{"compound": "ZrGe(001) (Pnma) on YF3(101) (Pnma)", "method": "r2SCAN+rVV10 with HSE06 band edges", "remark": "this method failed a lab check: a barrier's change between two metals on one substrate", "electron barrier height [eV]": 2.80, "hole barrier height [eV]": 7.51}
{"compound": "YPt2(100) (Fd-3m) on PdSe(001) (P42/mbc)", "method": "r2SCAN+rVV10 with HSE06 band edges", "remark": "this method failed a lab check: a barrier's change between two metals on one substrate", "electron barrier height [eV]": 0.10, "hole barrier height [eV]": 0.81}
{"compound": "LaCu2(10-11) (P6/mmm) on Ca3WO6(10-1) (P21/c)", "method": "r2SCAN+rVV10 with HSE06 band edges", "remark": "this method failed a lab check: a barrier's change between two metals on one substrate", "electron barrier height [eV]": 0.47, "hole barrier height [eV]": 4.15}
{"compound": "ZrSi–CdTe(001) interface", "method": "r2SCAN with HSE06 band edges", "remark": "this method failed a lab check: a barrier's change between two contacts on one III–V crystal; this method failed a lab check: a barrier's change between two nitrides or other such compounds on Si or Ge", "electron barrier height [eV]": 0.80, "hole barrier height [eV]": 0.44}
{"compound": "YNi2(100) (Fd-3m) on CaS(100) (Fm-3m)", "method": "r2SCAN+rVV10 with HSE06 band edges", "remark": "this method failed a lab check: a barrier's change between two metals on one substrate", "electron barrier height [eV]": 0.43, "hole barrier height [eV]": 2.96}
{"compound": "P4/nmm TaMoN(001) on F-43m InSb(100)", "method": "r2SCAN+rVV10 with HSE06 band edges", "remark": "this method failed a lab check: a barrier's change between two metals on one substrate", "electron barrier height [eV]": -0.03, "hole barrier height [eV]": 0.12}
{"compound": "WB(001) (I41/amd) on SiC2N4(100) (Pn-3m), lattice match 2", "method": "r2SCAN+rVV10 with HSE06 band edges", "remark": "this method failed a lab check: a barrier's change between two metals on one substrate", "electron barrier height [eV]": 3.83, "hole barrier height [eV]": 1.73}
{"compound": "Ni(100) (Fm-3m) on NaF(100) (Fm-3m)", "method": "r2SCAN+rVV10 with HSE06 band edges", "remark": "this method failed a lab check: a barrier's change between two metals on one substrate", "electron barrier height [eV]": 3.81, "hole barrier height [eV]": 5.03}
{"compound": "a-La2Ti2O7/GaN interface", "method": "r2SCAN with hybrid band edges", "remark": "a learned potential made the glass; this method failed a lab check: barrier for electrons", "electron barrier from GaN into La2Ti2O7 [eV]": 1.283}
{"compound": "PtZn on 4H-SiC(0001)", "method": "r2SCAN with HSE06 band edges", "remark": "this method failed its lab check", "electron barrier height [eV]": 1.81, "hole barrier height [eV]": 1.33}
{"compound": "Zn(0001) (P63/mmc) on NdPdBi(110) (F-43m)", "method": "r2SCAN+rVV10 with HSE06 band edges", "remark": "this method failed a lab check: a barrier's change between two metals on one substrate; 4f levels left out", "electron barrier height [eV]": 0.25, "hole barrier height [eV]": -0.03}
{"compound": "1L SnSe2 supported on Y(0001)", "method": "r2SCAN+rVV10 with HSE06 band edges", "remark": "the sheet didn't stay whole; this method failed a lab check: a barrier's change between two contacts, against spectra", "electron barrier height [eV]": -0.0632, "hole barrier height [eV]": 1.50}